Simulation summary

KNa2Au3AsP (space group R3m) by HSE06 hybrid DFT => cell volume V (hexagonal axes) 576.6 Å³, number of formula units Z 3
Si₂CO₆ (space group C2) by DFT-LDA => volume of the conventional unit cell 180.9 Å³, number of formula units Z 2
D03 Cu₃Al by PET-OMat-S (machine-learned potential) => conventional cell volume 198.2 Å³, number of formula units Z 4
Zr₈CuAgGa₂ (space group P422) by r2SCAN meta-GGA => cell volume (Z = 1) 242.5 Å³, volume per atom 20.21 Å³
Al₂Hf₃N₅ (space group P3m1) by r2SCAN meta-GGA => unit cell volume 114.8 Å³, number of atoms in the cell 10
Ir4Si3Sb (space group P21/c) by r2SCAN meta-GGA => unit cell volume 492.5 Å³, number of formula units Z 4
InGa₃P₃Sb (space group Cm) by GGA-PBEsol => volume of the conventional unit cell 375.1 Å³, number of atoms in the cell 16
Tl₂Cu₂SnS₄ (space group Ibam) by RPBE => cell volume 915.5 Å³, number of atoms in the cell 36
TaTi₃Mo₄ (space group Pmmm) by PET-OMat-S (machine-learned potential) => cell volume V (8 atoms) 128.6 Å³, volume per atom 16.08 Å³
CsKC₂ (space group Pnma) by HSE06 hybrid DFT => unit cell volume 441.8 Å³, number of formula units Z 4
half-Heusler TiCoSn by GGA-PBE => unit cell volume (Z = 4) 211.0 Å³, volume per atom 17.58 Å³
YCuOTe (space group P4/nmm) by r2SCAN meta-GGA => cell volume V (Z = 2) 149.0 Å³, volume per atom 18.62 Å³
ScMgPd₄Ga₂ (space group P4/mmm) by r2SCAN meta-GGA => conventional cell volume (Z = 1) 123.4 Å³
GeSiO₄ (space group P2₁) by r2SCAN meta-GGA => unit-cell volume (12 atoms) 173.5 Å³
Hf₆AuAs₂ (space group P-62m) by GGA-PBEsol => conventional cell volume (Z = 1) 173.2 Å³
CdCuSn₂O₆ (space group R3) by GGA-PBEsol => cell volume (hexagonal axes) 362.7 Å³, number of formula units Z 3
Bi2FeO6 (space group P42/mnm) by r2SCAN+rVV10 => unit cell volume 232.6 Å³, number of atoms in the cell 18, volume per atom 12.92 Å³
MgAs₂O₆ (space group P-31m) by GGA-PBEsol => unit cell volume (9 atoms) 90.54 Å³
InAlN2 (space group R-3m) by GGA-PBEsol => unit cell volume (hexagonal axes) 125.1 Å³, number of atoms in the cell 12, volume per atom 10.42 Å³
Fr₄KCl₅ (space group Immm) by r2SCAN+rVV10 => conventional cell volume 823.4 Å³, number of atoms in the cell 20, volume per atom 41.17 Å³
MgScHf (space group I4mm) by GGA-PBEsol => unit cell volume 133.4 Å³, number of formula units Z 2
AlCoSe₃ (space group Cmc2₁) by GGA-PBEsol => unit cell volume 360.0 Å³, number of atoms in the cell 20, volume per atom 18.00 Å³
LaBiAl2O6 (space group I-42m) by GGA-PBE => unit cell volume (20 atoms) 221.6 Å³, volume per atom 11.08 Å³
Ga₄As₂PBi (space group P-42m) by GGA-PBEsol => unit cell volume (Z = 1) 192.4 Å³